Formula	Space group	Method	Result
rocksalt TbBi	-	r2SCAN+rVV10	plasma frequency 2.43 eV; rms Fermi velocity 7.72 ×10⁵ m/s; resistivity times mean free path 66.0 ×10⁻¹⁶ Ω m²
TiVPd2Si4	P4/mmm, No. 123	N12	formation energy -0.6 eV/atom